First-principles data

[r2SCAN] Cu3 Sn1 [Pm-3m]: conventional cell volume (Z = 1) = 56.16 Å³
[r2SCAN+U] Mg2 O6 Tc1 Ti1 [R3]: conventional cell volume (hexagonal axes, Z = 3) = 311.4 Å³
[PBEsol] As3 Ca3 Mg6 P2 Sb1 [P31m]: conventional cell volume = 346.6 Å³, number of formula units Z = 1, volume per atom = 23.11 Å³
[r2SCAN] Al1 Mn1 Pt1 Ru1 [F-43m]: conventional cell volume (Z = 4) = 221.5 Å³
[MACE-MPA-0 (machine-learned potential)] Al1 C3 Cr2 Ta2 [P63/mmc]: conventional cell volume = 180.1 Å³, number of atoms in the cell = 16
[LDA] PbTiCl6 [Pmma]: conventional cell volume = 381.2 Å³, number of formula units Z = 2
[SevenNet-l3i5 (machine-learned potential)] H6 Pd1 Pt1 [R-3]: conventional cell volume (hexagonal axes) = 208.3 Å³, number of atoms in the cell = 24
[r2SCAN] AcNiO2 [P4/mmm]: conventional cell volume (4 atoms) = 56.92 Å³, volume per atom = 14.23 Å³